Calculated properties

Formula	Symmetry	Theory	Result
Cu₅Au₆	Immm	r²SCAN	K_0 141 GPa
PdCrO4	Cmcm	r2SCAN shifted to the HSE06 gap	refractive index in the long-wavelength limit 2.76; high-frequency dielectric constant 7.64; 589 nm refractive index 3.96; zero-frequency electronic birefringence Δn(0) 0.107; birefringence at a wavelength of 589 nm 1.005; direct absorption onset at α = 1 μm⁻¹ 2.13 eV